{"formula": "tetragonal ordered K0.5Rb0.5MgBi", "sg": "P4mm", "xc": "PBEsol+D3(BJ)", "remark": "doubtful: it includes the strain energy of another functional's geometry", "ΔE_mix vs. P4/nmm RbMgBi and P4/nmm KMgBi [meV/atom]": 2.834}